Q: What does r2SCAN give for TlBa2Cu2CmO7 (space group Pmm2, #25)?
A: The m_h* along c is 2.6 mₑ and the m_h* along a is 2.6 mₑ.

Q: What does r2SCAN give for a (101)-oriented surface of Ir2OsNi2 (space group C2/m, #12) (NSP calculation)?
A: The vacuum work function is 4.82 eV.

Task: estimate the HSE06 result for substitutional Mo on the Ta site in a-O71.43Ta28.57 (average over sites) (remark: this method missed its lab check; a learned potential made the glass).
Answer: -1 → 0 charge transition level above the valence band top, atoms fixed in the relaxed structure of charge state -1 2.45 eV, unrelaxed charge transition level, energy below E_CBM, -1 → 0 in the -1 geometry 2.44 eV, -2 → -1 charge transition level above the valence band top, atoms fixed in the relaxed structure of charge state -2 3.02 eV and unrelaxed charge transition level, energy below E_CBM, -2 → -1 in the -2 geometry 1.87 eV

Q: What does r2SCAN give for USm2Sr3N6 (space group C2/m, #12)?
A: The mean atomic volume is 16.8 Å^3/atom.

Q: What does DD-r²SCANH give for Zn substituting for Al in Fr2TlAlF6 (space group Fm-3m) (1 in 4)?
A: The computed largest energy gap near the Fermi level is 5.590 eV and the largest atomic spin magnetic moment is 0.112 μ_B.

Task: estimate the r²SCAN+rVV10 with HSE06 band edges result for N on S's site in Rb3Pr3P4S16 (space group P-1) (site 2i at 0.45 0.1 0.38) (remark: further charges may be stable).
Answer: ZPL position for electron capture by a center of charge 0 2.34 eV, reorganisation energy λ for electron capture by a centre of charge 0 0.90 eV, mean energy of the phonons coupled to electron capture by a center of charge 0 40 meV, Huang–Rhys factor (lower bound) for electron capture in the 0 charge state 22.4, classical energy barrier to non-radiative electron capture by the defect in charge state 0 0.58 eV and photoluminescence peak energy for radiative recombination of a conduction-band electron with the defect in charge state 0 1.44 eV

Task: estimate the PBEsol result for FeV4S4 (space group I4/m, #87).
Answer: total magnetic moment per atom 0.21 μB/atom

Q: What does r²SCAN+U+rVV10 give for VF4 (space group P21/c) (at 300 K)?
A: The κ-weighted median phonon group velocity for transport along the most conductive direction is 2.3 km/s and the median lifetime of phonons carrying heat along the best-conducting direction is 1.4 ps.

Q: What does r2SCAN give for Ca2PdCuSb2 (space group P-6m2)?
A: The Drude plasma frequency is 3.69 eV, the Fermi-surface rms average of v_F is 6.88 ×10⁵ m/s, the ρλ is 27.9 ×10⁻¹⁶ Ω m², the smallest intraband plasma frequency is 0.68 eV, the ω_p,max is 4.50 eV and the figure of merit ρλ along the optimal transport axis is 19.3 ×10⁻¹⁶ Ω m².

Task: estimate the r²SCAN+U result for MnLi2P2O7 (space group P21/c, #14).
Answer: stiffness matrix element C44 41.3 GPa, stiffness matrix element C55 35.9 GPa, stiffness matrix element C66 38.9 GPa, stiffness matrix element C15 0.5 GPa, stiffness matrix element C25 8.6 GPa and stiffness matrix element C35 -6.0 GPa

Task: estimate the r²SCAN+rVV10 result for ScYSe3 (space group R3, #146) (calculated at 600 K).
Answer: a-axis lattice thermal conductivity 1.8 W/m·K, lattice thermal conductivity κ_l in the b direction 1.8 W/m·K and κ_lat (c axis) 1.5 W/m·K

Task: estimate the r²SCAN+rVV10 result for a (10-1)-oriented surface of HgXe7I8F56 (space group C2/m, #12).
Answer: specific surface energy 0.24 J/m^2